Computed values

r2SCAN meta-GGA predicts that Al2Se3O9 (space group P63/m) (at 600 K) has a lattice thermal conductivity along the a axis within a single 100 nm grain of 1.3 W/(m K), a lattice contribution to the thermal conductivity along b within one grain of size 100 nm of 1.3 W/(m K) and a lattice thermal conductivity along the c axis within a single 100 nm grain of 4.4 W/(m K).
r2SCAN+U gives Nd2NiMnO6 (space group P21/c) (at 300 K) a lattice thermal conductivity along the a axis within a single 100 nm grain of 3.8 W/(m K), a lattice contribution to the thermal conductivity along b within one grain of size 100 nm of 3.3 W/(m K) and a lattice thermal conductivity along the c axis within a single 100 nm grain of 3.8 W/(m K).
r2SCAN meta-GGA predicts that Na3Cd2SbO6 (space group C2/m) (at 300 K) has a lattice thermal conductivity along the a axis within a single 100 nm grain of 3.4 W/(m K), a lattice contribution to the thermal conductivity along b within one grain of size 100 nm of 3.3 W/(m K) and a lattice thermal conductivity along the c axis within a single 100 nm grain of 2.2 W/(m K).
r2SCAN meta-GGA gives HfCa2S4 (space group Cmmm) (at 600 K) a lattice thermal conductivity along the a axis within a single 100 nm grain of 1.7 W/(m K), a lattice contribution to the thermal conductivity along b within one grain of size 100 nm of 1.6 W/(m K) and a lattice thermal conductivity along the c axis within a single 100 nm grain of 3.4 W/(m K).
r2SCAN+rVV10 gives Rb2K2HgSb2 (space group R-3m) (at 300 K) a lattice thermal conductivity along the a axis within a single 100 nm grain of 0.61 W/(m K), a lattice contribution to the thermal conductivity along b within one grain of size 100 nm of 0.61 W/(m K) and a lattice thermal conductivity along the c axis within a single 100 nm grain of 0.52 W/(m K).
r2SCAN+rVV10 predicts that Ga2Te2Se (space group Cc) (at 600 K) has a lattice thermal conductivity along the a axis within a single 100 nm grain of 0.73 W/(m K), a lattice contribution to the thermal conductivity along b within one grain of size 100 nm of 0.59 W/(m K) and a lattice thermal conductivity along the c axis within a single 100 nm grain of 1.0 W/(m K).
r2SCAN meta-GGA gives Al4CdP4Se (space group R3m) (at 600 K) a lattice thermal conductivity along the a axis within a single 100 nm grain of 7.7 W/(m K), a lattice contribution to the thermal conductivity along b within one grain of size 100 nm of 7.7 W/(m K) and a lattice thermal conductivity along the c axis within a single 100 nm grain of 1.3 W/(m K).
r2SCAN meta-GGA gives Al2Ga2Bi2O9 (space group Pbam) (at 300 K) a lattice thermal conductivity along the a axis within a single 100 nm grain of 3.0 W/(m K), a lattice contribution to the thermal conductivity along b within one grain of size 100 nm of 3.4 W/(m K) and a lattice thermal conductivity along the c axis within a single 100 nm grain of 5.0 W/(m K).
r2SCAN+rVV10 predicts that CdCu2GeTeSe3 (space group Cm) (at 300 K) has a lattice thermal conductivity along the a axis within a single 100 nm grain of 1.9 W/(m K), a lattice contribution to the thermal conductivity along b within one grain of size 100 nm of 2.0 W/(m K) and a lattice thermal conductivity along the c axis within a single 100 nm grain of 1.7 W/(m K).
r2SCAN meta-GGA gives Ti2SrO5 (space group C2) (at 300 K) a lattice thermal conductivity along the a axis within a single 100 nm grain of 1.4 W/(m K), a lattice contribution to the thermal conductivity along b within one grain of size 100 nm of 2.5 W/(m K) and a lattice thermal conductivity along the c axis within a single 100 nm grain of 1.5 W/(m K).
r2SCAN+U predicts that FeNiLaCaO6 (space group Pc) (at 600 K) has a lattice thermal conductivity along the a axis within a single 100 nm grain of 2.0 W/(m K), a lattice contribution to the thermal conductivity along b within one grain of size 100 nm of 1.8 W/(m K) and a lattice thermal conductivity along the c axis within a single 100 nm grain of 1.9 W/(m K).
r2SCAN+rVV10 predicts that PaAg2Cs2Te4 (space group C2/m) (at 300 K) has a lattice thermal conductivity along the a axis within a single 100 nm grain of 0.48 W/(m K), a lattice contribution to the thermal conductivity along b within one grain of size 100 nm of 0.53 W/(m K) and a lattice thermal conductivity along the c axis within a single 100 nm grain of 0.34 W/(m K).
r2SCAN meta-GGA predicts that PdSm2BaO5 (space group P4/mbm) (at 300 K) has a lattice thermal conductivity along the a axis within a single 100 nm grain of 2.5 W/(m K), a lattice contribution to the thermal conductivity along b within one grain of size 100 nm of 2.5 W/(m K) and a lattice thermal conductivity along the c axis within a single 100 nm grain of 2.9 W/(m K).
r2SCAN meta-GGA gives NbGaSr2O6 (space group C2/m) (at 300 K) a lattice thermal conductivity along the a axis within a single 100 nm grain of 3.6 W/(m K), a lattice contribution to the thermal conductivity along b within one grain of size 100 nm of 3.9 W/(m K) and a lattice thermal conductivity along the c axis within a single 100 nm grain of 4.0 W/(m K).
r2SCAN meta-GGA gives tetragonal VNdO4 (at 300 K) a lattice thermal conductivity along the a axis within a single 100 nm grain of 5.5 W/(m K), a lattice contribution to the thermal conductivity along b within one grain of size 100 nm of 5.5 W/(m K) and a lattice thermal conductivity along the c axis within a single 100 nm grain of 7.1 W/(m K).
r2SCAN+rVV10 gives Y2Se3 (space group Fddd) (at 300 K) a lattice thermal conductivity along the a axis within a single 100 nm grain of 2.1 W/(m K), a lattice contribution to the thermal conductivity along b within one grain of size 100 nm of 2.1 W/(m K) and a lattice thermal conductivity along the c axis within a single 100 nm grain of 2.1 W/(m K).
r2SCAN meta-GGA gives MgBa3Si2 (space group Ibam) (at 300 K) a lattice thermal conductivity along the a axis within a single 100 nm grain of 0.94 W/(m K), a lattice contribution to the thermal conductivity along b within one grain of size 100 nm of 0.95 W/(m K) and a lattice thermal conductivity along the c axis within a single 100 nm grain of 1.4 W/(m K).
r2SCAN meta-GGA predicts that NiSi3P4 (space group I-42m) (at 300 K) has a lattice thermal conductivity along the a axis within a single 100 nm grain of 18 W/(m K), a lattice contribution to the thermal conductivity along b within one grain of size 100 nm of 18 W/(m K) and a lattice thermal conductivity along the c axis within a single 100 nm grain of 14 W/(m K).
r2SCAN meta-GGA gives Ni4Zr2HfSb4 (space group I-42m) (at 600 K) a lattice thermal conductivity along the a axis within a single 100 nm grain of 2.7 W/(m K), a lattice contribution to the thermal conductivity along b within one grain of size 100 nm of 2.7 W/(m K) and a lattice thermal conductivity along the c axis within a single 100 nm grain of 2.8 W/(m K).
r2SCAN meta-GGA predicts that HfTeO5 (space group C2/c) (at 300 K) has a lattice thermal conductivity along the a axis within a single 100 nm grain of 12 W/(m K), a lattice contribution to the thermal conductivity along b within one grain of size 100 nm of 5.7 W/(m K) and a lattice thermal conductivity along the c axis within a single 100 nm grain of 5.7 W/(m K).
r2SCAN+U predicts that FeLa3O6 (space group Cmc21) (at 300 K) has a lattice thermal conductivity along the a axis within a single 100 nm grain of 2.0 W/(m K), a lattice contribution to the thermal conductivity along b within one grain of size 100 nm of 1.8 W/(m K) and a lattice thermal conductivity along the c axis within a single 100 nm grain of 2.6 W/(m K).
r2SCAN+rVV10 gives BaCaS2 (space group R-3m) (at 300 K) a lattice thermal conductivity along the a axis within a single 100 nm grain of 3.8 W/(m K), a lattice contribution to the thermal conductivity along b within one grain of size 100 nm of 3.8 W/(m K) and a lattice thermal conductivity along the c axis within a single 100 nm grain of 2.5 W/(m K).
r2SCAN meta-GGA predicts that Ba2ZnScB3O9 (space group P-1) (at 600 K) has a lattice thermal conductivity along the a axis within a single 100 nm grain of 1.1 W/(m K), a lattice contribution to the thermal conductivity along b within one grain of size 100 nm of 1.2 W/(m K) and a lattice thermal conductivity along the c axis within a single 100 nm grain of 1.3 W/(m K).
r2SCAN meta-GGA gives AlMgGd3S7 (space group P63) (at 600 K) a lattice thermal conductivity along the a axis within a single 100 nm grain of 0.73 W/(m K), a lattice contribution to the thermal conductivity along b within one grain of size 100 nm of 0.73 W/(m K) and a lattice thermal conductivity along the c axis within a single 100 nm grain of 1.2 W/(m K).
r2SCAN+rVV10 gives PaYSe4 (space group C2/m) (at 300 K) a lattice thermal conductivity along the a axis within a single 100 nm grain of 1.9 W/(m K), a lattice contribution to the thermal conductivity along b within one grain of size 100 nm of 5.5 W/(m K) and a lattice thermal conductivity along the c axis within a single 100 nm grain of 4.5 W/(m K).
r2SCAN meta-GGA predicts that MgTi2O5 (space group C2/c) (at 600 K) has a lattice thermal conductivity along the a axis within a single 100 nm grain of 3.3 W/(m K), a lattice contribution to the thermal conductivity along b within one grain of size 100 nm of 3.2 W/(m K) and a lattice thermal conductivity along the c axis within a single 100 nm grain of 4.0 W/(m K).
r2SCAN meta-GGA gives orthorhombic As2O5 (at 600 K) a lattice thermal conductivity along the a axis within a single 100 nm grain of 3.6 W/(m K), a lattice contribution to the thermal conductivity along b within one grain of size 100 nm of 1.3 W/(m K) and a lattice thermal conductivity along the c axis within a single 100 nm grain of 1.5 W/(m K).
r2SCAN+U gives K2NiF4-type CoLaSrO4 (space group I4mm) (at 300 K) a lattice thermal conductivity along the a axis within a single 100 nm grain of 5.2 W/(m K), a lattice contribution to the thermal conductivity along b within one grain of size 100 nm of 5.2 W/(m K) and a lattice thermal conductivity along the c axis within a single 100 nm grain of 3.9 W/(m K).
r2SCAN meta-GGA predicts that CeHo3S6 (space group P21/m) (at 600 K) has a lattice thermal conductivity along the a axis within a single 100 nm grain of 1.1 W/(m K), a lattice contribution to the thermal conductivity along b within one grain of size 100 nm of 1.8 W/(m K) and a lattice thermal conductivity along the c axis within a single 100 nm grain of 1.3 W/(m K).
r2SCAN+U predicts that BaMo2P4O14 (space group C2/c) (at 300 K) has a lattice thermal conductivity along the a axis within a single 100 nm grain of 1.5 W/(m K), a lattice contribution to the thermal conductivity along b within one grain of size 100 nm of 0.97 W/(m K) and a lattice thermal conductivity along the c axis within a single 100 nm grain of 1.4 W/(m K).
r2SCAN+U gives NiAu2GeO4 (space group P2/m) (at 600 K) a lattice thermal conductivity along the a axis within a single 100 nm grain of 5.5 W/(m K), a lattice contribution to the thermal conductivity along b within one grain of size 100 nm of 6.5 W/(m K) and a lattice thermal conductivity along the c axis within a single 100 nm grain of 5.5 W/(m K).
r2SCAN meta-GGA predicts that VCr2S4 (space group Cm) (at 300 K) has a lattice thermal conductivity along the a axis within a single 100 nm grain of 5.5 W/(m K), a lattice contribution to the thermal conductivity along b within one grain of size 100 nm of 8.1 W/(m K) and a lattice thermal conductivity along the c axis within a single 100 nm grain of 5.9 W/(m K).